Calculated properties

monoclinic Fe$_{5}$P$_{6}$O$_{22}$ (#4)
functional: r2SCAN+U
mean net atomic charge of Fe from Bader analysis: 1.94 e
mean net atomic charge of P from Bader analysis: 3.89 e
mean net atomic charge of O from Bader analysis: -1.50 e